First-principles data

* AgGeTaO5 (C2/c), (001) surface, ending in half a plane of AgGeO over O, from the bulk band edges: HSE06 hybrid DFT VBM depth below vacuum 8.15 eV
* rhombohedral Mg3 O6 Se1 (R-3), at 300 kelvin: r2SCAN meta-GGA lattice thermal conductivity (kL) 12 W/m·K, phonon thermal conductivity of the isotopically pure crystal 12 W/m·K, lattice thermal conductivity at a grain size of 100 nm 7.7 W/m·K, thermal diffusivity α (lattice only) 4.2 mm²/s, constant-volume volumetric heat capacity ρc_v 2.88 MJ/(m³ K), heat-capacity-weighted phonon–phonon linewidth in per cent of frequency 1.4
* monoclinic Au4 H1 Rb7 (C2/m): r2SCAN meta-GGA average net Bader charge per Rb atom 0.70 e, average net Bader charge per Au atom -1.04 e, average net Bader charge per H atom -0.76 e
* Cs3Er2YS6 (C2/m): r2SCAN+rVV10 (remark: 4f levels left out) distance to the convex hull 3 meV atom⁻¹, mass per unit volume 4.98 g/cm³